Computed values

When CoNiGeSi (#26) is calculated with DFT (r2SCAN), the volume of the unit cell (8 atoms) is 98.96 Å³.
When Ta9N8 (#187) is calculated with DFT (r2SCAN), the unit cell volume is 193.6 Å³ and the number of formula units Z is 1.